{"compound": "Ag2MgGeS4", "space_group": "I-4", "system": "N on S's site", "method": "r²SCAN with HSE06 band edges", "ZPL (e⁻ capture at q = 0) [eV]": 1.51, "Franck–Condon relaxation energy on electron trapping by the 0 charge state [eV]": 0.21, "average vibrational quantum for electron capture by a centre of charge 0 [meV]": 43, "Huang–Rhys factor (lower bound) for electron capture in the 0 charge state": 4.8, "classical ΔEb for nonradiative electron capture at charge 0 [eV]": 2.07, "luminescence band maximum for radiative capture of an electron by the defect with charge 0 [eV]": 1.31}
{"compound": "CuNiSbS3", "space_group": "P212121", "system": "S vacancy defect, Wyckoff site 4a, x = 0.21, y = 0.13, z = 0.91", "method": "r²SCAN with HSE06 band edges", "remark": "further charges may be stable", "ZPL (e⁻ capture at q = +1) [eV]": 0.99, "Franck–Condon relaxation energy on electron trapping by the +1 charge state [eV]": 0.54, "average vibrational quantum for electron capture by a centre of charge +1 [meV]": 7, "Huang–Rhys factor (lower bound) for electron capture in the +1 charge state": 75.2, "classical ΔEb for nonradiative electron capture at charge +1 [eV]": 0.09, "luminescence band maximum for radiative capture of an electron by the defect with charge +1 [eV]": 0.44}